Compound, Space group, Method, Distance to the next valence band of its spin [eV]
Fe2WO6, Pnnm, r²SCAN+U, 0.21